Simulation summary

MgMn2Na2O6 (R-3) was studied in r²SCAN+U, where its magnetic moment equals 6.00 μB/formula unit.
InTe (I4/mmm) was studied in r²SCAN+rVV10, where its magnetic moment equals 0.00 μB/formula unit.
As27CaGa25Sn (R3m) was studied in r²SCANh, where its magnetic moment equals 0.00 μB/formula unit.
As3Rh4Te5 (R3) was studied in r2SCAN meta-GGA, where its magnetic moment equals 0.00 μB/formula unit.